Simulation summary

HSE06 hybrid DFT predicts that Ca2AgHgAs2 (space group P-6m2) (on the lattice of Ca2AgAuAs2) has a density of states within about 0.2 eV of the Fermi level of 0.363 states/eV per atom.
r2SCAN meta-GGA gives amorphous silicon aluminum scandium yttrium oxynitride (Al/(Si+Al+Sc+Y) = 0.23, Sc/(Si+Al+Sc+Y) = 0.23, Y/(Si+Al+Sc+Y) = 0.11, N/(N+O) = 0.26) (remark: a learned potential made the glass) a formation energy of -2.707 eV/atom.
r2SCAN meta-GGA gives TiCo5Bi (space group P4/mmm) a density of 8.75 g/cm³, an energy above competing phases of 188 meV/atom, a cohesive energy of 4.30 eV/atom and a states at Fermi level of 0.68 per eV per atom.
r2SCAN meta-GGA gives Cu6WSiS8 (space group P63mc) (at 300 K) a cubic forces at classical thermal displacements percent of harmonic of 20, a four phonon percent of heat carrying phonons scattering of 11 and a tunnelling percent of conductivity of 2.